First-principles data

compound & space group & case & method & fundamental gap from one-shot GW on top of r2SCAN with SOC included [eV] & splitting between majority- and minority-spin CBMs in r²SCAN-based G0W0 with spin-orbit interaction [eV] & position of the lowest empty d state relative to the CBM from r²SCAN-based G₀W₀ with spin-orbit coupling [eV] \\
\hline
Ga$_{2}$V$_{2}$S$_{5}$ & P$\bar{3}$m1 & start: r²SCAN & spin-polarised G₀W₀@r2SCAN (with r2SCAN+U's spin-orbit coupling added) & 0.80 & 0.00 & 1.31 \\
NiTeO$_{4}$ & P2$_{1}$/c & start: r²SCAN & spin-polarised G₀W₀@r2SCAN (with r2SCAN+U's spin-orbit coupling added) & 2.22 & 0.00 & 1.65 \\